First-principles data

Compound & Space group & System & Theory & Remark & Result \\
\hline
Sr-La compound SrLa & P4/nmm & in the unit cell of CaLa & DFT-PBEsol & doubtful & mean Fermi velocity 2.039 10⁵ m/s \\
P-3m1 Tm2O2S(0001) on R-3c Al2O3(0001) & - & - & r2SCAN+rVV10 with HSE06 band edges & 4f levels left out & valence offset (film less substrate) 3.06 eV; conduction offset (film less substrate) -1.00 eV \\
PdF$_2$ (palladium fluoride) & P3$_1$21 & - & r2SCAN shifted to the HSE06 gap & - & refractive index at long wavelengths 1.94; electronic permittivity 3.75; refractive index at 589 nm 2.06; birefringence at long wavelengths 0.223; birefringence at 589 nm 0.261; Abbe number 7.8 \\
Ba$_2$Al$_2$As$_3$ (barium aluminum arsenide) & C2/m & - & r2SCAN+rVV10 & - & nearest neighbours (Al–As) 2.41 Å; nearest neighbours (Ba–As) 3.21 Å \\
C6H6 & Pbca & - & r2SCAN+rVV10 & - & bulk modulus 10 GPa \\
CsYMnCl6 & P312 & - & r2SCAN+U+rVV10 & - & electrons per atom (filled shells, Cs 5p) 6.0; band centre from the valence band top (filled shells, Cs 5p) -6.51 eV; electrons per atom (filled shells, Y 4d) 1.6; electrons per atom (filled shells, Mn 3d) 5.2; band centre from the valence band top (filled shells, Mn 3d) -2.53 eV; electrons per atom (filled shells, Cl 3p) 5.6 \\
Au$_3$InO$_6$ (gold indium oxide) & C2/m & - & DFT-r2SCAN & - & bulk modulus 117 GPa \\
spinel Ni$_2$GeO$_4$ & - & - & r2SCAN+U & - & energy above hull 0.0 meV/atom; density 6.03 g/cm³ \\
LiCuVO$_4$ (lithium copper vanadium oxide) & Imma & (001) facet, terminated by half a plane of Li, with 2 O beneath & DFT-r2SCAN & - & moment within spheres of topmost atoms (Cu) 0.66 μB \\
ScCo2B6 & Immm & - & DFT-r2SCAN & - & absorption of a small sphere in water (400 to 700 nm) 14 μm²/μm³; absorption of a small sphere in water (700 to 1350 nm) 4.7 μm²/μm³ \\
chalcopyrite CuGaS$_2$ & - & uniaxial strain ε = -2% along [110] & DFT-PBEsol & - & lowest optical phonon at the zone centre (negative if imaginary) 83.54 cm⁻¹ \\
Fe-Ru-Ga-Al compound Fe$_2$Ru$_4$GaAl & P4/mmm & - & DFT-r2SCAN & - & states at the Fermi level 0.62 per eV per atom \\
Ba-Cu-In compound Ba$_2$Cu$_3$In & Fmmm & - & DFT-r2SCAN & - & net magnetic moment 0.05 μB per atom \\
RbInTe2 & I4/mcm & holes & r2SCAN+SOC & - & Seebeck coefficient at 900 K (doping 1e+18 per cm³) 680 μV/K; Seebeck coefficient at 900 K (doping 1e+19 per cm³) 489 μV/K; Seebeck coefficient at 900 K (doping 1e+20 per cm³) 296 μV/K; Seebeck coefficient at 900 K (doping 1e+21 per cm³) 118 μV/K \\
Ge$_6$SSe$_4$Te & P1 & Bi at the Te position, 1/4 substitution & SG4 & - & calculated gap between filled and empty levels 0.000 eV \\
Sr2CoOsO6 & P-1 & - & r2SCAN+U & - & field gradient Vzz (Sr) -2.29 ×10²¹ V/m²; field gradient's asymmetry (Sr) 0.94; quadrupole coupling size (Sr) 16.9 MHz; highest NQR line (Sr) 2.60 MHz; field gradient Vzz (Co) 9.31 ×10²¹ V/m²; field gradient's asymmetry (Co) 0.32 \\
trigonal LaYZn₂Ga₂ & P-3m1, no. 164 & - & DFT-r2SCAN & - & nearest neighbours (Zn–Ga) 2.55 Å; nearest neighbours (Y–Zn) 3.05 Å; nearest neighbours (La–Ga) 3.30 Å \\
C$_{18}$H$_{11}$BF$_2$N$_2$O$_2$ & P2$_1$ & - & r2SCAN+rVV10 & - & mean Bader charge (C) 0.20 e; mean Bader charge (H) 0.10 e; mean Bader charge (B) 2.46 e; mean Bader charge (O) -1.24 e; mean Bader charge (N) -1.43 e; mean Bader charge (F) -0.86 e \\
La-Sc-Pd-Ga compound LaScPd$_2$Ga$_2$ & P-3m1 & - & DFT-r2SCAN & - & elastic constant (C11) 172 GPa; elastic constant (C12) 97.8 GPa; elastic constant (C13) 59.0 GPa; elastic constant (C33) 109 GPa; elastic constant (C44) 5.2 GPa; elastic constant (C14) 3.1 GPa \\
Hg3AsS4Cl & P63mc & - & vdW-DF3-opt2 & - & volume 24.2 Å³ per atom \\
KCrF3 & P4/mmm & - & r2SCAN+U & - & shear modulus 27.4 GPa; Young's modulus 72.6 GPa; Poisson ratio 0.33; density 3.39 g/cm³; hydrostatic bulk modulus 66.3 GPa; universal anisotropy index 0.84 \\
BaCuRuO$_5$ (barium copper ruthenium oxide) & P4$_2$/mmc & - & DFT-r2SCAN & - & formation energy -1.48 eV per atom \\
SrAgGe$_2$ (strontium silver germanide) & Cmcm & - & DFT-r2SCAN & - & volume 23.0 Å³ per atom \\
amorphous Ge$_{31}$As$_{22}$Se$_{21}$S$_{26}$ & - & - & r2SCAN+rVV10 & a learned potential made the glass; this method failed its lab check; its conductivities tend to be low & Allen-Feldman thermal conductivity (600 K) 0.191 W/(m K) \\